DFT results

compound  space group  functional  result  measured
LiNH2SO3  Pca21  DFT (r2SCAN)  energy above hull 78 meV/atom; cohesive energy 4.05 eV/atom; density 2.02 g/cm³  -
TlAgTeO3  Iba2  r2SCAN+rVV10  energy above hull 50 meV/atom; cohesive energy 3.61 eV/atom; density 7.78 g/cm³; formation energy with spin-orbit coupling -0.808 eV/atom  -
NaLaSe4  P4/nbm  r2SCAN+rVV10  energy above hull 14 meV/atom; cohesive energy 4.04 eV/atom; density 5.16 g/cm³  -
SrPd(PO4)2  P-3  DFT (r2SCAN)  energy above hull 20 meV/atom; cohesive energy 5.10 eV/atom; density 4.41 g/cm³  -
PbS  P21/m  r2SCAN+rVV10  energy above hull 98 meV/atom; cohesive energy 3.66 eV/atom; density 6.82 g/cm³; formation energy with spin-orbit coupling -0.473 eV/atom  PbS (Fm-3m): cohesive energy = 574.2 kJ/mol (298.15 K, atomisation enthalpy at 298 K), density = 7.5 g/cm³ (300 K), formation enthalpy = -100.4 kJ/mol, or -0.5203 eV/atom (298 K)
Ca2AgSbS4  Fmm2  DFT (r2SCAN)  energy above hull 13 meV/atom; cohesive energy 4.02 eV/atom; density 3.97 g/cm³; formation energy with spin-orbit coupling -1.345 eV/atom  -
Sr3GaP3  Pnma  r2SCAN+rVV10  energy above hull 24 meV/atom; cohesive energy 3.96 eV/atom; density 3.88 g/cm³  -
CaCuCrTe3  P21/m  r2SCAN+rVV10  energy above hull 75 meV/atom; cohesive energy 3.73 eV/atom; density 5.96 g/cm³; formation energy with spin-orbit coupling -0.787 eV/atom  -